Simulation summary

AlIrAgCu (P3m1, #156), fixed RuIrAgCu cell
functional: DFT-r2SCAN
electronic DOS in a window of about ±0.2 eV centered on the Fermi energy: 0.390 states/eV per atom
mean Fermi speed: 6.663 10⁵ m/s
orientationally averaged unscreened plasma frequency: 6.383 eV
intraband plasma energy for polarisation parallel to the basal plane: 6.506 eV
bare c-axis plasma frequency ωp,c: 6.130 eV
product of resistivity and electron mean free path, averaged over directions: 9.688 10⁻¹⁶ Ω m²

LaY3 (Pm-3m, #221)
functional: DFT-PBE
density: 4.99 g/cc
energy relative to competing phases: 33 meV atom⁻¹
E_coh: 4.17 eV atom⁻¹
DOS at the Fermi level: 1.87 per eV per atom

U4BeSi3 (Pmm2, #25)
functional: the learned potential PET-OMATPES
energy of the lowest-lying other structure found minus that of the crystal (machine-learning interatomic potential at its own optimised geometries): -18 meV atom⁻¹

NbO2Br (Pmn21)
functional: r2SCAN+rVV10
ΔEf: -2.2 eV atom⁻¹

rock-salt PbSe (Fm-3m, #225), uniaxial strain ∥ [001]: -3%
functional: DFT-PBEsol
lowest q = 0 optical phonon frequency ν_opt (minus sign if imaginary): 47.68 1/cm

Sn2SiO4 (Fd-3m, #227)
functional: PET-OMat-S (machine-learned potential)
atomic volume: 14 Å³/atom

AlIrS (P213, #198)
functional: DFT-r2SCAN
ΔEf: -0.3 eV atom⁻¹

CsMnCl3 (R-3m, #166)
functional: r2SCAN+U
maximum local magnetic moment: 4.49 μ_B
Js: 0.00 T
E(lowest non-FM order) − E(FM): -24 meV per magnetic atom

zinc-blende AlP
functional: HSE06@PBE
computed band gap: 2.4 eV
lab value: band gap = 2.43 eV

InAlN2 (R-3m)
functional: DFT (LDA)
atomic volume: 10 Å³/atom

Bi3TeI (R3m, #160)
functional: vdW-DF-cx
atomic volume: 36 Å³/atom

BaRu2Sn2 (Fddd, #70)
functional: DFT-r2SCAN
shear modulus μ: 27 GPa
E-modulus: 72 GPa